First-principles data

harmonic phonons (r2SCAN+U, with PBEsol+U's Born charges) run on Li3MnOF3 (P4/nmm) finished: lowest optical phonon at Γ (negative if imaginary) by r2SCAN+U = 77 cm⁻¹, highest phonon at Γ without the LO shift by r2SCAN+U = 666 cm⁻¹, lowest phonon among the waves that double the cell (negative if imaginary) by r2SCAN+U = 37 cm⁻¹, most imaginary phonon (negative, or 0 if there is none) by r2SCAN+U = 0 cm⁻¹, top of the phonon spectrum by r2SCAN+U = 701 cm⁻¹, mean phonon frequency by r2SCAN+U = 292 cm⁻¹
harmonic phonons (r2SCAN+U, with PBE+U's Born charges) run on Rb2CaVF6 (Fm-3m) finished: lowest optical phonon at Γ (negative if imaginary) by r2SCAN+U = 56 cm⁻¹, highest phonon at Γ without the LO shift by r2SCAN+U = 500 cm⁻¹, lowest phonon among the waves that double the cell (negative if imaginary) by r2SCAN+U = 61 cm⁻¹, most imaginary phonon (negative, or 0 if there is none) by r2SCAN+U = 0 cm⁻¹, top of the phonon spectrum by r2SCAN+U = 519 cm⁻¹, mean phonon frequency by r2SCAN+U = 211 cm⁻¹